DFT results

formula  space group  functional  result
lithium cerium indium chloride (LiCeIn2Cl6)  C2/m  r2SCAN+U  volume of the unit cell 566.8 Å³; number of formula units Z 2
SrMgHfZrO6  Pmm2  SevenNet-0+D3(BJ) (machine-learned potential)  unit cell volume (10 atoms) 143.6 Å³
Ru-Pt compound Ru2Pt  C2/c  PET-MAD-S 1.6 (machine-learned potential)  cell volume 168.4 Å³; number of formula units Z 4; volume per atom 14.04 Å³
Mn4Fe2GeSi  P-4m2  PET-OMat-S (machine-learned potential)  unit cell volume 90.39 Å³; number of formula units Z 1
ZnSiN2  R3m  r2SCAN+rVV10  unit cell volume (hexagonal axes, 12 atoms) 124.6 Å³; volume per atom 10.39 Å³
Na-Mg-Au compound NaMgAu5  I-4m2  r²SCAN  unit cell volume 264.2 Å³; number of atoms in the cell 14
HfZrSbAs  P63mc  mBEEF  volume of the unit cell (8 atoms) 170.8 Å³
rubidium silver fluoride (RbAgF6)  R-3  r²SCAN  unit-cell volume (hexagonal axes, 24 atoms) 369.3 Å³
indium aluminum nitride (InAlN2)  Pna21  GGA-PBE  conventional cell volume 208.9 Å³; number of atoms in the cell 16; volume per atom 13.05 Å³
CsCuH2O2  C2  MACE-MPA-0+D3(BJ) (machine-learned potential)  unit cell volume 218.3 Å³; number of formula units Z 2; volume per atom 18.19 Å³
sodium lanthanum yttrium sulfide (Na2LaYS4)  P2/m  SevenNet-0 (machine-learned potential)  cell volume V 195.8 Å³; number of formula units Z 1; volume per atom 24.48 Å³
yttrium vanadium oxide (Y5V2O12)  P-1  r2SCAN+U  unit cell volume 241.9 Å³; number of atoms in the cell 19
mercury cadmium sulfide (HgCd3S4)  R3m  GGA-PBEsol  unit cell volume (hexagonal axes, 24 atoms) 599.7 Å³
Co-Ni-Ga compound CoNi12Ga3  P4/mmm  r²SCAN  volume of the conventional unit cell (Z = 1) 175.5 Å³
Sb2S2Te  R-3m  r2SCAN+D4  unit cell volume (hexagonal axes) 405.4 Å³; number of formula units Z 3
Zn4PF5  I4/mcm  r2SCAN+rVV10  volume of the unit cell 496.8 Å³; number of atoms in the cell 40